Calculated properties

According to r2SCAN+U shifted to the HSE06 gap, MgMn₆O₁₂ (#9) has a refractive index at long wavelengths of 2.39, an electronic permittivity of 5.72, a refractive index at 589 nm of 2.55, a birefringence at long wavelengths of 0.261, a birefringence at 589 nm of 0.273 and a Abbe number of 11.
According to r2SCAN shifted to the HSE06 gap, PbPaWO₆ (#163) has a refractive index at long wavelengths of 2.49, an electronic permittivity of 6.18, a refractive index at 589 nm of 3.02, a birefringence at long wavelengths of 0.389, a birefringence at 589 nm of 1.308 and an onset of direct absorption at 1 per μm of 1.13 eV.